Calculated properties

At the HSE06 level, Ni<sub>4</sub>Ta<sub>2</sub>O<sub>9</sub> (P-3c1, trigonal) shows a volume of the conventional unit cell (Z = 2) of 316.8 Å³ and a volume per atom of 10.56 Å³.
At the r2SCAN+D4 level, La<sub>2</sub>O<sub>2</sub>(CO<sub>3</sub>) (Cmcm, orthorhombic) shows a volume of the conventional unit cell (32 atoms) of 457.6 Å³ and a volume per atom of 14.30 Å³.
At the r2SCAN level, BaMgAg (P4/nmm, tetragonal) shows a volume of the conventional unit cell of 191.8 Å³, a number of atoms in the cell of 6 and a volume per atom of 31.97 Å³.
According to r2SCAN+U, Na3CrO4 (Pmn21) has a volume of the conventional unit cell (Z = 2) of 233.4 Å³.
According to r2SCAN+rVV10, Zn<sub>2</sub>TeSe (I-42d, tetragonal) has a volume of the conventional unit cell (16 atoms) of 402.2 Å³ and a volume per atom of 25.14 Å³.
At the PBEsol level, TaZnPtNi (I-4m2, tetragonal) shows a volume of the conventional unit cell (Z = 2) of 111.8 Å³.
At the PBE level, Rb4Au7Sn2 (R-3m) shows a volume of the conventional unit cell (hexagonal axes) of 1237 Å³ and a number of atoms in the cell of 39.
At the r2SCAN level, Y2Cu8Al3Ga (P-4m2) shows a volume of the conventional unit cell of 205.7 Å³ and a number of atoms in the cell of 14.
At the SevenNet-l3i5 (machine-learned potential) level, VCr2N3 (R32) shows a volume of the conventional unit cell (hexagonal axes) of 148.8 Å³, a number of formula units Z of 3 and a volume per atom of 8.267 Å³.
At the MACE-MPA-0 (machine-learned potential) level, La<sub>3</sub>YN<sub>4</sub> (Pm-3m, cubic) shows a volume of the conventional unit cell (8 atoms) of 142.4 Å³.
According to PBEsol, Ba<sub>2</sub>SnO<sub>4</sub> (I4/mmm, tetragonal) has a volume of the conventional unit cell of 230.8 Å³ and a number of formula units Z of 2.
According to r2SCAN, Sc<sub>3</sub>CoNi<sub>2</sub> (P4/mmm, tetragonal) has a volume of the conventional unit cell of 93.66 Å³, a number of formula units Z of 1 and a volume per atom of 15.61 Å³.
At the PBE level, ScLaAl<sub>2</sub>O<sub>6</sub> (P-3m1, trigonal) shows a volume of the conventional unit cell of 121.2 Å³, a number of formula units Z of 1 and a volume per atom of 12.12 Å³.
At the SevenNet-l3i5+D3(BJ) (machine-learned potential) level, Mg<sub>5</sub>SSe<sub>3</sub>Te (Imm2, orthorhombic) shows a volume of the conventional unit cell of 526.8 Å³ and a number of atoms in the cell of 20.
At the optB86b-vdW level, hexagonal P<sub>4</sub>O<sub>10</sub> (R3c, rhombohedral) shows a volume of the conventional unit cell (hexagonal axes, Z = 6) of 1183 Å³.
At the r2SCAN level, Pd2Se (Pnma) shows a volume of the conventional unit cell of 399.4 Å³ and a number of formula units Z of 8.
At the PBEsol level, TiWCS (P-6m2, hexagonal) shows a volume of the conventional unit cell of 98.66 Å³ and a number of atoms in the cell of 8.
According to PET-OMAD-S (machine-learned potential), Sc<sub>2</sub>InAlN<sub>4</sub> (Pm, monoclinic) has a volume of the conventional unit cell (8 atoms) of 107.0 Å³.
According to PET-OMat-S (machine-learned potential), Sn<sub>2</sub>SiGe<sub>3</sub> (P3m1, trigonal) has a volume of the conventional unit cell (Z = 1) of 164.0 Å³.
According to EAM (force field), FeCo<sub>4</sub>Cu<sub>3</sub> (Pmmm, orthorhombic) has a volume of the conventional unit cell of 91.54 Å³ and a number of formula units Z of 1.
At the HSE06 level, AlGaNb<sub>2</sub>O<sub>8</sub> (Cm, monoclinic) shows a volume of the conventional unit cell of 288.7 Å³, a number of atoms in the cell of 24 and a volume per atom of 12.03 Å³.
At the r2SCAN level, Na<sub>2</sub>CdZnBr<sub>4</sub> (I-42m, tetragonal) shows a volume of the conventional unit cell of 559.7 Å³ and a number of formula units Z of 2.
At the r2SCAN+D4 level, Bi<sub>4</sub>Te<sub>3</sub>S<sub>3</sub> (R3m, rhombohedral) shows a volume of the conventional unit cell (hexagonal axes) of 918.0 Å³ and a number of formula units Z of 3.
According to SevenNet-l3i5 (machine-learned potential), Ir2Pd2CoNi3Si4 (Fmm2) has a volume of the conventional unit cell of 608.1 Å³, a number of formula units Z of 4 and a volume per atom of 12.67 Å³.
At the PET-MAD-S 1.6 (machine-learned potential) level, LiAuTe (P63mc) shows a volume of the conventional unit cell (6 atoms) of 133.0 Å³ and a volume per atom of 22.16 Å³.
According to r2SCAN, RuRh2Pt (I4/mmm) has a volume of the conventional unit cell of 112.2 Å³ and a number of atoms in the cell of 8.
According to PBE, rock-salt ZrN (Fm-3m) has a volume of the conventional unit cell (8 atoms) of 97.10 Å³.
According to PBEsol, La<sub>2</sub>CrCu<sub>3</sub>P<sub>4</sub> (P-4m2, tetragonal) has a volume of the conventional unit cell (10 atoms) of 164.2 Å³.
According to MS0, Sn<sub>7</sub>C (P-43m, cubic) has a volume of the conventional unit cell (Z = 1) of 236.0 Å³.
At the PBE+D3(BJ) level, Sb (P63/mmc) shows a volume of the conventional unit cell of 51.96 Å³ and a number of atoms in the cell of 2.
At the r2SCAN level, BaSiO<sub>3</sub> (Cmc2<sub>1</sub>, orthorhombic) shows a volume of the conventional unit cell (Z = 4) of 322.6 Å³ and a volume per atom of 16.13 Å³.
According to r2SCAN, TaRhCuNi<sub>3</sub> (R3m, rhombohedral) has a volume of the conventional unit cell (hexagonal axes, Z = 3) of 217.2 Å³.